Ba2AuO2I in #166 / LDA / unit cell volume (hexagonal axes, Z = 3) 486.5 Å³
Ca2AuP in #225 / r²SCAN / unit cell volume (Z = 4) 363.1 Å³
Sc6YInO12 in R-3 / PBEsol / unit cell volume (hexagonal axes) 740.3 Å³ / number of formula units Z 3
BaAgAl3 in #107 / optB88-vdW / unit cell volume (Z = 2) 236.1 Å³